Simulation summary

ZnAl3O5 (P-1)
functional: DFT-r2SCAN
ρ: 4.46 g/cm^3
decomposition energy (negative if stable): 86 meV per atom
atomization energy per atom: 5.82 eV per atom
DOS(EF): 0.02 per eV per atom

Na2BaTe2 (P-3m1)
functional: DFT-r2SCAN
ρ: 3.95 g/cm^3
decomposition energy (negative if stable): 4 meV per atom
atomization energy per atom: 3.27 eV per atom

In2SiS5 (P21/c)
functional: r2SCAN+rVV10
ρ: 3.63 g/cm^3
decomposition energy (negative if stable): 66 meV per atom
atomization energy per atom: 3.89 eV per atom

In3Au2Sb5 (C2/m)
functional: DFT-r2SCAN
ρ: 8.569 g/cm^3
average nearest-neighbor distance: 2.878 Å
a-axis length: 14.04 Å
b-axis length: 4.158 Å
c: 10.33 Å
conventional unit-cell parameter β: 120.0 degrees